{"compound": "LaAu2Si2", "space_group": "I4/mmm, no. 139", "system": "element: Au", "method": "PBEsol, harmonic", "PBEsol rms displacement of Au along one axis at 298 K [Å]": 0.097}